HSE06 + spin-orbit coupling predicts that Sr2Sb2O2Se3 (C2/m) has an intrinsic electrical conductivity in the most conductive direction divided by the relaxation time at 600 K of 0.00018 ×10¹⁸ per Ω m s, an intrinsic electrical conductivity in the most conductive direction divided by the relaxation time at 900 K of 0.013 ×10¹⁸ per Ω m s, an undoped electrical conductivity normalised by relaxation time τ (second principal axis, 600 K) of 0.00015 ×10¹⁸ per Ω m s, an undoped electrical conductivity normalised by relaxation time τ (second principal axis, 900 K) of 0.011 ×10¹⁸ per Ω m s, an undoped conductivity-to-relaxation-time ratio in the third most conductive principal direction at 600 K of 1.6e-05 ×10¹⁸ per Ω m s and an undoped conductivity-to-relaxation-time ratio in the third most conductive principal direction at 900 K of 0.0012 ×10¹⁸ per Ω m s.

r²SCAN shifted to the HSE06 gap predicts that Y2HfO5 (Pnma) has an index of refraction along a at a wavelength of 589 nm of 1.95, a refractive index for 589 nm light polarised parallel to the b-axis of 1.95 and a c-axis refractive index at 589 nm of 1.96.

r²SCAN+rVV10 gives the monoclinic V2O5 (001)/chalcopyrite MgGeAs2 (100) interface a work of separation (WoS) of 1.06 J m-2, a d_min (film–substrate) of 1.94 Å and an interface dipole potential of 2.69 eV.

r²SCANh predicts that CuCd2InS4 (I-42m) has a calculated smallest direct band-gap energy E_g,dir of 1.32 eV, a mass per unit volume of 4.76 g/cm3 and an energy above the convex hull of competing phases of 11 meV atom⁻¹.

r2SCAN gives ordered Hf0.5Ti1.5InC (P3m1) a mean Bader charge on hafnium atoms of 1.54 e, a mean Bader charge on titanium atoms of 1.49 e, a mean Bader charge on indium atoms of -0.84 e and a mean Bader charge on carbon atoms of -2.17 e.

r²SCAN+rVV10 with HSE06 band edges gives Pd on Ge's site in PdGeS3 (C2/m) a ZPL for capture of a valence-band hole (initial charge state -1) of 1.13 eV, a d_FC (hole capture, initial charge state -1) of 0.20 eV, a mean phonon energy ħω for hole capture at q = -1 of 26 meV, a lower bound on the Huang–Rhys factor S for hole capture in charge state -1 of 7.6, a classical energy barrier for hole capture by multiphonon emission at charge -1 of 1.11 eV and a luminescence peak if a centre of charge -1 captures a hole radiatively of 0.94 eV.

r2SCAN gives Pd3P2S8 (P-3m1) an average ion-clamped dielectric constant of 6.40, an average static dielectric constant of 7.3, a mean polar optical phonon energy of 46 meV and a mean phonon frequency of 33 meV.

optB88-vdW predicts that BiMnO3 (C2/c) has a formation energy of -1.64 eV/atom.

r2SCAN gives Zr2PdZn6 (P-3m1) a real part of the dielectric constant at a wavelength of 633 nm of -4.8 and an imaginary dielectric function ε_2(633 nm) of 16.

r2SCAN gives TaMnFeGa (F-43m) an abs(m_spin) on Ta (SOC) of 0.58 μ_B, an abs(m_spin) on Mn (SOC) of 3.32 μ_B, an abs(m_spin) on Fe (SOC) of 2.55 μ_B and a net spin moment with SOC of 4.94 μB per formula unit.

r2SCAN predicts that MgSiAsP (I212121) has a n (E ∥ a) of 2.839, a refractive index n_b (E ∥ b) of 2.841 and a n_c of 2.908.

r2SCAN gives amorphous Si71N23C6 (density 2.488 g/cm³) (remark: a learned potential made the glass) an ε_s of 15.503.

MS0 predicts that Ni3IrPt4 (I4/mmm) (remark: doubtful: it includes the strain energy of another functional's geometry) has a formation energy of -0.14 eV/atom.

r²SCAN+U predicts that Sr3ZrV2O9 (C2) has an EFG V_zz (Zr) of -2.02 ×10²¹ V/m², a (V_xx − V_yy)/V_zz at the Zr site of 0.89, a Zr NQCC (absolute value) of 8.61 MHz, a highest zero-field quadrupole resonance frequency of the Zr nuclei of 2.32 MHz, an EFG V_zz (V) of 3.00 ×10²¹ V/m² and a (V_xx − V_yy)/V_zz at the V site of 0.98.

r2SCAN gives BaCa2 (Fd-3m) a barium 5p occupation number per atom of 6.0 and a Ba 5p-band center vs. E_F (occupied states) of -14.73 eV.

B1WC gives ordered Ga0.625Al0.375Sb0.75As0.25 (Cm) a calculated E_g of 1.16 eV.

optB88-vdW predicts that TeSe2 (C2) (uniaxial strain ∥ [010]: -3%) (remark: doubtful: it relaxed to a cell whose proportions differ from the given one's by over 8%; without LO-TO splitting) has a highest Γ-point phonon frequency of 173 cm-1.

r²SCAN, against HSE06's band edges predicts that interstitial Zn in Ba2ZnO3 (C2/c) has a donor energy level below the bottom of the conduction band of 1.39 eV and a trap depth of the deepest defect level, relative to the nearest band edge of 1.39 eV.

Experimentally, the interface of AlSb with InAs has a conduction band offset of 1.36 eV (in size, 298 K). HSE06 gives the zinc-blende AlSb (110)/cubic InAs (110) heterointerface (remark: this method missed its lab check) a conduction band discontinuity ΔE_c (positive if higher in the film) of 1.56 eV.

r²SCAN with HSE06 band edges gives N vacancy in Al17O21N3 (P1) (site 1a at 0.86 0.09 0.84) (remark: further charges may be stable) a number of unpaired electrons per defect of charge +3 of 0.00, a number of unpaired electrons per defect of charge +2 of 1, a number of unpaired electrons per defect of charge +1 of 0.00, a number of unpaired electrons per defect of charge 0 of 1 and a number of unpaired electrons per defect of charge -1 of 0.00.

r²SCAN + spin-orbit coupling gives Cu2MoO4 (Fd-3m) (remark: The undoped crystal's own electrons and holes change the coefficient by 10 μV/K or more up to 10¹⁸ per cm³ at 600 K and up to 10²⁰ at 900 K, and the second set's often at heavier doping and lower temperature too. Those values, of which some even have their sign reversed, hang on the gap, and on giving electrons and holes the same relaxation time. r2SCAN usually makes a gap too narrow. HSE06 gives these bands a gap of 1.94 eV) an intrinsic Seebeck coefficient at 600 K of -458 μV K⁻¹ and an intrinsic Seebeck coefficient at 900 K of -351 μV K⁻¹.

r2SCAN gives Ti6Pt7Ga16 (Fm-3m) a real part of the dielectric constant at a wavelength of 633 nm of 4.9 and an imaginary dielectric function ε_2(633 nm) of 30.

r2SCAN predicts that La2PtP2 (P63/mmc) has an average imaginary part of the interband relative permittivity (800–2500 nm) of 9.3.

r2SCAN predicts that Nb6AgTe(010) (Cmcm) (remark: on (010), next to Ag and Nb) has a H2O dissociation barrier starting from the gas-phase molecule at the r2SCAN level of 1.28 eV, a r2SCAN activation energy for dissociation of adsorbed H2O of 1.65 eV, a r2SCAN transition-state energy for H2O dissociation of 1.28 eV and a r2SCAN dissociative adsorption energy of H2O (adjacent fragments) of 0.65 eV.

r2SCAN predicts that K2VOF5 (Cm) has an energy above hull (E_hull) of 45 meV atom⁻¹, an atomisation energy per atom of 4.51 eV/atom and a mass per unit volume of 2.70 g/cm3.

HSE06 gives Ba3CuFe2O9 (P-3m1) a largest absolute integrated magnetization in any Fe atomic sphere of 3.44 μ_B, a largest absolute integrated magnetization in any Cu atomic sphere of 0.79 μ_B and a largest absolute integrated magnetization in any O atomic sphere of 0.17 μ_B.

MS1 gives Pd5Sn (C2/m) a DOS within ~0.2 eV of E_F of 0.589 states/eV per atom.

r2SCAN gives Ta2MoCr (P4/mmm) an average imaginary part of the interband relative permittivity (800–2500 nm) of 39.

r²SCAN+rVV10 gives Cs6Au2OCl2 (C2/m) an energy above hull (E_hull) of 87 meV atom⁻¹, an atomisation energy per atom of 2.84 eV/atom, a mass per unit volume of 4.50 g/cm3 and a heat of formation with spin-orbit effects included of -1.198 eV/atom.

r²SCAN+rVV10 with HSE06 band edges predicts that tetragonal BaS3 (100) contacted by tetragonal Ti2N (110) (remark: this method failed a lab check: a barrier's change between two metals on one substrate) has a barrier height Φ_Bn of 0.76 eV and a barrier height Φ_Bp of 1.69 eV.

PBEsol predicts that tetragonal BaWO4 (initialized in the C2/c phase) has a volume per atom of 16.4 Å³/atom.

r2SCAN predicts that MgCo8 (I4/mmm) has a stiffness matrix element C11 of 311 GPa, a stiffness matrix element C12 of 62.8 GPa, a stiffness matrix element C13 of 144 GPa, a stiffness matrix element C33 of 242 GPa, a stiffness matrix element C44 of 128 GPa and a stiffness matrix element C66 of 37.5 GPa.